DFT results

Hf4Ta2Al3C3 in C2/c, No. 15; r2SCAN meta-GGA; N(E_F): 0.28 per eV per atom
CaCo2Ge2 in I4/mmm, No. 139; HSE06 hybrid DFT; formation enthalpy: -0.26 eV/atom
PbSn2(10-1) slab in C2/m, No. 12; r2SCAN meta-GGA; γ_surf: 0.57 J m⁻²
TbTiSi in P4/nmm, No. 129; r2SCAN meta-GGA; ⟨q_Bader⟩(Tb): 1.35 e; ⟨q_Bader⟩(Ti): 0.88 e; ⟨q_Bader⟩(Si): -2.23 e
SnGe3Si in P1, No. 1, neutral missing germanium atom (next to 1 Si and 3 Sn), 30-atom cell, from the pure elements; DFT (PBEsol); E_form: 1.07 eV
Pd3AuB in Amm2, No. 38; r2SCAN meta-GGA; C11: 188 GPa; C12: 141 GPa; C13: 166 GPa; C22: 224 GPa; C23: 150 GPa; C33: 193 GPa
Ag2Au6Sn in C2/m, No. 12; r2SCAN meta-GGA; mean Bader atomic volume of silver: 15.9 Å3; mean Bader atomic volume of gold: 19.3 Å3; mean Bader atomic volume of tin: 16.9 Å3
Ag2Au5Ge2 in P-1, No. 2; r2SCAN meta-GGA; interband ε_2 averaged over 800–2500 nm: 61
Ba3YIrO6 in R-3c, No. 167; r2SCAN meta-GGA; ⟨q_Bader⟩(Ba): 1.53 e; ⟨q_Bader⟩(Y): 2.10 e; ⟨q_Bader⟩(Ir): 1.24 e; ⟨q_Bader⟩(O): -1.32 e
InNbCu4 in F-43m, No. 216; r2SCAN meta-GGA; atomic volume: 14.1 A^3/atom
HgMoO4 in C2/c, No. 15, holes; HSE06 with spin–orbit coupling; thermopower at 600 K for a doping level of 1e+18 cm⁻³: 711 uV/K; thermopower at 600 K for a doping level of 1e+19 cm⁻³: 513 uV/K; thermopower at 600 K for a doping level of 1e+20 cm⁻³: 317 uV/K; thermopower at 600 K for a doping level of 1e+21 cm⁻³: 141 uV/K
Mn3Pa2O8 in C2/m; r²SCAN+U; conduction-band effective mass: 3.30 m_0